Calculated properties

We ran HSE on a randomly mixed alloy of CdSeS (S content 51.4%) (F-43m) and found that its theoretical energy gap including spin-orbit interaction is 1.72 eV and its theoretical bandgap bowing coefficient b is 0.19 eV.

When monoclinic Ag1 Se6 Sn4 (Cm) is calculated with r2SCAN+rVV10, the density of states at the Fermi level with spin-orbit coupling is 0.20 per eV per atom.

We ran RPA@r2SCAN on tetragonal Ir2 Ru1 W1 (P4/mmm) and found that its formation energy from the elements is -0.29 eV per atom.

When cubic Ca3 Ga2 O12 Si3 (Ia-3d) is calculated with r²SCAN, the CBM effective mass is 0.45 m0.